DFT results

We ran r2SCAN, harmonic, at constant volume on TbIr3B2 (space group P6/mmm) and found that its C_V(298 K) from r2SCAN harmonic phonons is 129.6 J/(mol K).

We ran PBEsol+DMFT on Ni5MgBaP2 (space group P4/mmm, no. 123) and found that its Sommerfeld parameter γ is 18.945 mJ/(mol K²).

We ran r2SCAN+rVV10 on Y6AsTe2Se3 (space group C2/m, no. 12) and found that its E_above_hull is 37 meV/atom, its energy of cohesion is 5.38 eV/atom, its DOS at the Fermi level is 0.38 per eV per atom, its band value of the electronic specific heat coefficient is 10.8 mJ/(mol K²), its crystal density is 5.95 g/cc and its E_form (SOC) is -1.862 eV/atom.

When AuSn4 with 1/4 substitution of Au atoms by Zn and 8/16 substitution of Sn atoms by Ga is calculated with DFT-r2SCAN, the (V_compound − V_elements)/V_elements is -1.74 %, the enthalpy of formation is -0.0205 eV/atom and the energy with respect to the most stable combination of other phases is 0.0815 eV/atom.

We ran DFT-r2SCAN on Sn3Rh6SrAs (space group P-6m2, no. 187) and found that its E_above_hull is 0.0 meV/atom, its energy of cohesion is 4.85 eV/atom, its DOS at the Fermi level is 0.40 per eV per atom, its band value of the electronic specific heat coefficient is 10.4 mJ/(mol K²), its crystal density is 9.67 g/cc and its E_form (SOC) is -0.565 eV/atom.

We ran r2SCAN+rVV10 on RhY4Se2 (space group Cmcm, no. 63) and found that its E_above_hull is 52 meV/atom, its energy of cohesion is 5.49 eV/atom, its DOS at the Fermi level is 0.53 per eV per atom, its band value of the electronic specific heat coefficient is 8.75 mJ/(mol K²) and its crystal density is 5.80 g/cc.

We ran DFT-r2SCAN on SnIn5Sr3Ba2 (space group P-6m2, no. 187) and found that its E_above_hull is 68 meV/atom, its energy of cohesion is 2.85 eV/atom, its DOS at the Fermi level is 0.31 per eV per atom, its band value of the electronic specific heat coefficient is 8.0 mJ/(mol K²), its crystal density is 5.44 g/cc and its E_form (SOC) is -0.603 eV/atom.

We ran DFT-r2SCAN on Ga2RuSr2 (space group C2/m, no. 12) and found that its E_above_hull is 60 meV/atom, its energy of cohesion is 3.45 eV/atom, its DOS at the Fermi level is 0.67 per eV per atom, its band value of the electronic specific heat coefficient is 7.95 mJ/(mol K²) and its crystal density is 5.35 g/cc.

We ran DFT-r2SCAN on BaPt2Ga (space group Pmmn) and found that its E_above_hull is 39 meV/atom, its energy of cohesion is 4.93 eV/atom, its DOS at the Fermi level is 0.31 per eV per atom, its band value of the electronic specific heat coefficient is 2.92 mJ/(mol K²), its crystal density is 10.44 g/cc and its E_form (SOC) is -0.830 eV/atom.

As measured, SbO2 (Pna21) has a standard entropy of 127 J/(mol K) for Sb2O4 (orthorhombic). We ran DFT-r2SCAN on SbO2 (space group Pna21, no. 33) and found that its S_vib(50 K) is 0.16 k_B per atom, its S_vib(100 K) is 0.59 k_B per atom, its S_vib(200 K) is 1.54 k_B per atom, its S_vib(298 K) is 2.36 k_B per atom, its S_vib(600 K) is 4.15 k_B per atom and its S_vib(1000 K) is 5.60 k_B per atom.

We ran DFT-r2SCAN on SnCoLa3 (space group Pm-3m, no. 221) and found that its E_above_hull is 30 meV/atom, its energy of cohesion is 4.42 eV/atom, its DOS at the Fermi level is 0.66 per eV per atom, its band value of the electronic specific heat coefficient is 7.80 mJ/(mol K²), its crystal density is 6.69 g/cc and its E_form (SOC) is -0.460 eV/atom.

When Ni3Sc5Y2 (space group Cmc21, no. 36) is calculated with DFT-r2SCAN, the E_above_hull is 53 meV/atom, the energy of cohesion is 4.48 eV/atom, the DOS at the Fermi level is 0.96 per eV per atom, the band value of the electronic specific heat coefficient is 22.7 mJ/(mol K²) and the crystal density is 4.49 g/cc.

We ran DFT-r2SCAN on In2Ag3Ba (space group P6/mmm, no. 191) and found that its E_above_hull is 80 meV/atom, its energy of cohesion is 2.82 eV/atom, its DOS at the Fermi level is 0.57 per eV per atom, its band value of the electronic specific heat coefficient is 8.10 mJ/(mol K²) and its crystal density is 7.71 g/cc.

We ran PET-OMAD-S (machine-learned potential) on Os3Ti2Zr (space group P-3m1, no. 164) and found that its average linear thermal expansion coefficient at 300 K is 6.575 ×10⁻⁶ K⁻¹, its average Grüneisen parameter at 300 K is 1.748, its isobaric heat capacity C_p at T = 300 K is 140.64 J/(mol K) and its 298.15 K entropy is 183.54 J/(mol K).

We ran PBEsol+DMFT on SnRhSrBa (space group R3m, no. 160) and found that its Sommerfeld parameter γ is 16.452 mJ/(mol K²).

When PtBaF (space group R-3m, no. 166) is calculated with DFT-r2SCAN, the S_vib(50 K) is 17.1 J/(mol K), the S_vib(100 K) is 46.5 J/(mol K), the S_vib(200 K) is 89.7 J/(mol K), the S_vib(298 K) is 117.6 J/(mol K), the S_vib(600 K) is 168.9 J/(mol K) and the S_vib(1000 K) is 206.7 J/(mol K).

We ran r2SCAN, harmonic on GaSr2LiAs2F2 (space group P-4m2, no. 115) and found that its upper edge divided by lower edge of the lowest-frequency gap in the r2SCAN phonon spectrum (set to 1 without a gap) is 1.02, its zero-point energy (r2SCAN) is 36.8 meV/atom and its phonon entropy at 298 K calculated with r2SCAN is 244.8 J/(mol K).

When BiRh6La12 (space group Im-3, no. 204) is calculated with DFT-r2SCAN, the E_above_hull is 24 meV/atom, the energy of cohesion is 5.01 eV/atom, the DOS at the Fermi level is 0.57 per eV per atom, the band value of the electronic specific heat coefficient is 25.5 mJ/(mol K²), the crystal density is 7.31 g/cc and the E_form (SOC) is -0.688 eV/atom.

We ran DFT-r2SCAN on AuMg2Sr (space group Cmcm, no. 63) and found that its E_above_hull is 0.0 meV/atom, its energy of cohesion is 2.66 eV/atom, its DOS at the Fermi level is 0.51 per eV per atom, its band value of the electronic specific heat coefficient is 4.76 mJ/(mol K²), its crystal density is 5.29 g/cc and its E_form (SOC) is -0.517 eV/atom.

When Hf2CoAs (space group P21/m) is calculated with PBEsol+DMFT at 600 K with a fixed double counting, the magnetic-ion contribution to the states at the poorer edge of the DMFT gap (0 if there is no gap or a wide band sets it) is 0.00 % and the electronic heat capacity coefficient by DMFT is 6.60 mJ/(mol K²).

We ran DFT-r2SCAN on Mn4Sb3Te (space group P-6m2, no. 187) and found that its E_above_hull is 49 meV/atom, its energy of cohesion is 3.13 eV/atom, its DOS at the Fermi level is 0.37 per eV per atom, its band value of the electronic specific heat coefficient is 6.88 mJ/(mol K²), its crystal density is 6.56 g/cc and its E_form (SOC) is -0.277 eV/atom.

When CuNiTi2 (space group Pmm2, no. 25) is calculated with DFT-r2SCAN, the E_above_hull is 50 meV/atom, the energy of cohesion is 4.70 eV/atom, the DOS at the Fermi level is 0.54 per eV per atom, the band value of the electronic specific heat coefficient is 5.04 mJ/(mol K²) and the crystal density is 6.62 g/cc.

We ran PBEsol+DMFT on VTa2 (space group I4/mmm) and found that its Sommerfeld parameter γ is 12.606 mJ/(mol K²).

We ran DFT-r2SCAN on EuMg3Ge3 (space group Cmcm) and found that its E_above_hull is 10 meV/atom, its energy of cohesion is 3.17 eV/atom, its DOS at the Fermi level is 0.18 per eV per atom, its band value of the electronic specific heat coefficient is 3.01 mJ/(mol K²) and its crystal density is 4.70 g/cc.